crystal & space group & method & result \\
\hline
ordered InP$_{0.5}$As$_{0.5}$ & No. 115 & PET-MAD-S 1.6 (machine-learned potential) & volume of the unit cell 108.2 Å³; number of atoms in the cell 4 \\
CuPt$_3$Pd$_2$ & No. 164 & DFT-r2SCAN & unit cell volume 87.66 Å³; number of formula units Z 1 \\
Mn$_8$Ba$_{16}$O$_{25}$ & No. 3 & r2SCAN+U & unit cell volume (49 atoms) 862.4 Å³ \\
RhCaAs & No. 198 & DFT-r2SCAN & unit cell volume (12 atoms) 258.1 Å³ \\
Tb$_3$Si$_2$O$_6$Cl$_5$ & No. 12 & DFT-r2SCAN & unit cell volume 1252 Å³; number of atoms in the cell 64 \\
SnSi$_7$ & No. 8 & DFT-PBEsol & cell volume V 344.9 Å³; number of formula units Z 2 \\
GaRuFeTi & No. 119 & DFT-r2SCAN & unit cell volume (Z = 2) 107.1 Å³; volume per atom 13.39 Å³ \\
wurtzite gallium arsenide & - & DFT-PBEsol & unit cell volume 90.68 Å³; number of formula units Z 2 \\
Ca2STe & R-3m & MACE-MPA-0 (machine-learned potential) & volume of the conventional unit cell (hexagonal axes, 12 atoms) 334.0 Å³; volume per atom 27.83 Å³ \\
IrWO5 & Pm & DFT-PBEsol & unit-cell volume (7 atoms) 91.35 Å³; volume per atom 13.05 Å³ \\
calcium orthovanadate & No. 12 & DFT-r2SCAN & unit-cell volume (Z = 2) 336.3 Å³ \\
NbTa$_4$C$_3$Sb & No. 164 & r2SCAN+rVV10 & unit-cell volume 264.2 Å³; number of formula units Z 2 \\
IrLiTe$_2$ & No. 194 & DFT-PBEsol & unit-cell volume 190.7 Å³; number of atoms in the cell 8; volume per atom 23.84 Å³ \\
spinel mercury indium sulfide & - & rVV10 & unit cell volume 1366 Å³; number of atoms in the cell 56 \\
SiC$_3$ & No. 115 & DFT-PBEsol & volume of the conventional unit cell (Z = 1) 32.07 Å³ \\
CeRbTe$_2$ & No. 166 & DFT-r2SCAN & volume of the unit cell (hexagonal axes) 484.1 Å³; number of atoms in the cell 12 \\